First-principles data

Pb3(AsO4)2 (lead(II) arsenate) (No. 166) | HSE06 | calculated bandgap energy 4.27 eV
LiAgSr2As2 (No. 115) | r²SCAN | calculated bandgap energy 0.55 eV
C6H8FeN10O2S2 (No. 15) | HSE06 | calculated bandgap energy 0.84 eV
Co2ZnGe2 (No. 164) | vdW-DF-cx | calculated bandgap energy 0.00 eV
Ba2HfTcO6 (No. 225) | HSE06 | calculated bandgap energy 2.29 eV
Mg3ZnO4 (No. 121) | r²SCAN | calculated bandgap energy 3.40 eV
Ag5Cu3 (No. 10), biaxially strained by +0.8% in the (001) plane | LDA | calculated bandgap energy 0.00 eV
MgCdCl4 (No. 166) | HSE06+D3 | calculated bandgap energy 5.55 eV